Simulation summary

Zr2PtZn (space group P4/mmm, no. 123) / r²SCAN / energy above the convex hull: 111 meV per atom / cohesive energy E_c: 5.29 eV/atom / electronic DOS g(E_F): 0.73 per eV per atom / bare electronic specific heat coefficient γ: 6.92 mJ/(mol K²) / mass density: 9.97 g cm⁻³ / E_form (SOC): -0.649 eV/atom
Zr6RuN (space group P-1, no. 2) / r²SCAN / energy above the convex hull: 61 meV per atom / cohesive energy E_c: 6.29 eV/atom / electronic DOS g(E_F): 0.55 per eV per atom / bare electronic specific heat coefficient γ: 10.40 mJ/(mol K²) / mass density: 7.10 g cm⁻³
Ba3Nb2O5S2 (space group I4/mmm, no. 139) / r²SCAN / energy above the convex hull: 71 meV per atom / cohesive energy E_c: 6.02 eV/atom / electronic DOS g(E_F): 0.21 per eV per atom / bare electronic specific heat coefficient γ: 6.0 mJ/(mol K²) / mass density: 5.86 g cm⁻³
TiNbRu (space group Cmcm, no. 63) / r²SCAN / energy above the convex hull: 34 meV per atom / cohesive energy E_c: 6.33 eV/atom / electronic DOS g(E_F): 0.41 per eV per atom / bare electronic specific heat coefficient γ: 2.88 mJ/(mol K²) / mass density: 8.53 g cm⁻³